Calculations on orthorhombic ZnGeAsP (space group I2₁2₁2₁) with r²SCAN yield a hole mass (along a) of 0.36 m_e, a hole mass (along c) of 0.36 m_e and a hole mass (along b) of 0.38 m_e.

Calculations on monoclinic C₁₈H₁₄BrNO (space group P2₁) with r²SCAN+rVV10 yield a hole mass (along a) of 0.66 m_e.

Calculations on rhombohedral SrK₂GeCl₆ (space group R3) with r²SCAN+rVV10 yield a hole mass (in the ab plane) of 2.1 m_e and a hole mass (along c) of 2.2 m_e.

Calculations on tetragonal potassium erbium telluride (KErTe₄) (space group P4/nbm) with r²SCAN+rVV10 yield a hole mass (in the ab plane) of 0.25 m_e and a hole mass (along c) of 21 m_e.

Calculations on monoclinic barium strontium cobalt oxide (BaSrCoO₄) (space group P2₁/m) with r²SCAN+U yield a hole mass (at 8° from the normal to the ab plane) of 21 m_e, a hole mass (along b) of 35 m_e and a hole mass (at 8° from a) of 44 m_e.

With r²SCAN, we obtain for triclinic AgTe₂F₉ (space group P1̄) a hole mass (at 12° from [110]) of 43 m_e.

Calculations on (NH4)2SnF6 (space group P-3m1) with r²SCAN+rVV10 yield a hole mass (in the ab plane) of 13 m_e and a hole mass (along c) of 12 m_e.

With r²SCAN+rVV10, we obtain for monoclinic cesium silver chloride (Cs₆AgCl₅) (space group C2/m) a hole mass (at 7° from [10−1]) of 6.3 m_e, a hole mass (along b) of 11 m_e and a hole mass (at 7° from [101]) of 14 m_e.